crystal & symmetry & case & theory & remark & result \\
\hline
BiAl₂Ca₈ & Immm & - & DFT-r2SCAN & - & plasma frequency 2.18 eV; rms Fermi velocity 3.40 ×10⁵ m/s; resistivity times mean free path 37.4 ×10⁻¹⁶ Ω m²; lowest plasma frequency 2.05 eV; highest plasma frequency 2.42 eV; resistivity times mean free path along best axis 31.7 ×10⁻¹⁶ Ω m² \\
TiPu₂Tl₃Se₆ & C2/m & - & r2SCAN+rVV10 & - & energy above hull 30 meV/atom; cohesive energy 4.21 eV/atom; density 8.08 g/cm³ \\
AlAg₂BSe₄ & I-4 & - & DFT-r2SCAN & - & formation energy -0.43 eV per atom \\
CuIrNi₂Sc₄ & R-3m & (10-11) facet, outermost layer half a layer of Cu, subsurface Sc & DFT-r2SCAN & - & work function 3.26 eV \\
InSbO3 & R3m & - & DFT-PBEsol & - & calculated widest gap near the Fermi level 2.719 eV; calculated gap between filled and empty levels 2.719 eV \\
RhAgK₂Cl₆ & P-3m1 & - & r2SCAN+rVV10 & - & field gradient Vzz (Rh) 1.65 ×10²¹ V/m²; field gradient's asymmetry (Rh) 0.00; field gradient Vzz (Cl) 16.4 ×10²¹ V/m²; field gradient's asymmetry (Cl) 0.29; quadrupole coupling size (Cl) 32.3 MHz; highest NQR line (Cl) 16.4 MHz \\
Sn₂H₃CPO₃Cl₂ & P-1 & (010) facet, outermost layer H, subsurface H, HC and SnPOCl, from the bulk band edges & r2SCAN+rVV10 & - & surface ionization energy 5.85 eV \\
AlZnAg₂Mg & P3m1 & - & DFT-r2SCAN & metallic, and in good metals electrons carry most of the heat & bulk over shear modulus 2.39; longitudinal sound speed 4.53 km/s; transverse sound speed 2.34 km/s; mean sound speed 2.62 km/s; Debye temperature 297 K; minimum lattice thermal conductivity 0.74 W/(m K) \\
MoLiN₂ & R3m & - & r2SCAN+DMFT at 600 K & - & magnetic ions' share of the states at the poorer edge of the gap by DMFT, taken as 0 if there is no gap or a wide band sets it 0.00 % \\
a-La₁₈.₁₈Hf₁₈.₁₈O₆₃.₆₄ (at.%) & - & hydrogen interstitial (Hᵢ), mean across sites & DFT-HSE06 & this method failed its lab check; a learned potential made the glass & transition level above valence band (+1/-1) 3.61 eV; transition level below conduction band (+1/-1) 1.72 eV \\
Al₂ZnMg₂ & P2/m & - & TM & doubtful & density of states within about 0.2 eV of the Fermi level 0.396 states/eV per atom \\
Pd₃Rh₃ScY₅ & Imm2 & - & r2SCAN+SOC & - & density of states within about 0.4 eV of the Fermi level 0.519 states/eV per atom \\